Computed values

| Crystal | Symmetry | Case | Method | Harmonic heat capacity at 298 K by a learned potential [J/(mol K)] |
|---|---|---|---|---|
| Cr2InBS6 | #62 | - | PET-OMat, harmonic, at constant volume, on a structure that the potential relaxed and DFT didn't | 213 |
| WLaSr3N5 | #2 | - | PET-MAD, harmonic, at constant volume, on a structure that the potential relaxed and DFT didn't | 205 |
| Sn3AlBa | #107 | - | PET-MAD, harmonic, at constant volume, on a structure that the potential relaxed and DFT didn't | 121.5 |
| sodium tetrafluoroberyllate (Na2BeF4) | #70 | element: Na | a learned potential, harmonic, at constant volume, on a structure that the potential relaxed and DFT didn't | 137.9 |
| GaGeF7 | #74 | - | a learned potential, harmonic, at constant volume, without any electrons' part, on a structure that the potential relaxed and DFT didn't | 175.5 |
| ZnSn2SiO5 | P21 | - | PET-MAD, harmonic, at constant volume, on a structure that the potential relaxed and DFT didn't | 171.0 |
| GaVO4 | C2/m | - | a learned potential, harmonic, at constant volume, without any electrons' part, on a structure that the potential relaxed and DFT didn't | 108.0 |
| Sc2WO5 | C2/m | - | PET-MAD, harmonic, at constant volume, on a structure that the potential relaxed and DFT didn't | 152.8 |
| SnTi3Ho | #51 | - | PET-OMat, harmonic, at constant volume, on a structure that the potential relaxed and DFT didn't | 118.5 |
| Rb2Sb3Te6 | #12 | - | a learned potential, harmonic, at constant volume, without any electrons' part, on a structure that the potential relaxed and DFT didn't | 270 |
| PdLa2S5 | #7 | - | PET-MAD, harmonic, at constant volume, on a structure that the potential relaxed and DFT didn't | 183.2 |
| MoTeO6 | #148 | - | a learned potential, harmonic, at constant volume, without any electrons' part, on a structure that the potential relaxed and DFT didn't | 144.0 |
| FeCuBaO3 | #129 | - | PET-OMat, harmonic, at constant volume, on a structure that the potential relaxed and DFT didn't | 126.6 |
| Ta2MgN4 | #122 | - | PET-MAD, harmonic, at constant volume, on a structure that the potential relaxed and DFT didn't | 126.7 |
| SnSiO4 | #2 | - | a learned potential, harmonic, at constant volume, on a structure that the potential relaxed and DFT didn't | 97.2 |
| Al4Se3S2 | #12 | element: Al | a learned potential, harmonic, at constant volume, without any electrons' part, on a structure that the potential relaxed and DFT didn't | 205.2 |
| TiGeF6 | #9 | - | a learned potential, harmonic, at constant volume, on a structure that the potential relaxed and DFT didn't | 164.8 |
| WHfBaO6 | #58 | - | PET-MAD, harmonic, at constant volume, on a structure that the potential relaxed and DFT didn't | 174.6 |
| BiSc2O5 | P21/c | - | PET-MAD, harmonic, at constant volume, on a structure that the potential relaxed and DFT didn't | 157.6 |
| MoZrAlS5 | #160 | - | PET-OMat, harmonic, at constant volume, on a structure that the potential relaxed and DFT didn't | 175.2 |
| La2SiN2S2 | #15 | - | PET-MAD, harmonic, at constant volume, on a structure that the potential relaxed and DFT didn't | 137.9 |
| CuGe3 | P-3m1 | - | PET-MAD, harmonic, at constant volume, on a structure that the potential relaxed and DFT didn't | 92.8 |
| Ru6ThY2 | #15 | - | PET-MAD, harmonic, at constant volume, on a structure that the potential relaxed and DFT didn't | 216.9 |
| FeCoSr4N4 | #11 | - | PET-OMat, harmonic, at constant volume, on a structure that the potential relaxed and DFT didn't | 215 |
| Cu2PtTi | #11 | - | PET-OMat, harmonic, at constant volume, on a structure that the potential relaxed and DFT didn't | 94.4 |
| Bi15SbO24 | #1 | - | a learned potential, harmonic, at constant volume, without any electrons' part, on a structure that the potential relaxed and DFT didn't | 824 |
| Lu3Te4 | #65 | - | a learned potential, harmonic, at constant volume, without any electrons' part, on a structure that the potential relaxed and DFT didn't | 170.8 |
| Mg2GeSiN4 | #7 | - | a learned potential, harmonic, at constant volume, on a structure that the potential relaxed and DFT didn't | 126.4 |
| Li24FeNb7O32 | R3m | element: Fe | a learned potential, harmonic, at constant volume, without any electrons' part, on a structure that the potential relaxed and DFT didn't | 1184 |
| Ag8Mg16Al7SbTe32 | I-42m | - | a learned potential, harmonic, at constant volume, without any electrons' part, on a structure that the potential relaxed and DFT didn't | 1504 |
| Sc6Ge | #12 | - | PET-OMat, harmonic, at constant volume, on a structure that the potential relaxed and DFT didn't | 165.9 |
| Na2TlCl3 | P-3m1 | - | a learned potential, harmonic, at constant volume, on a structure that the potential relaxed and DFT didn't | 144.6 |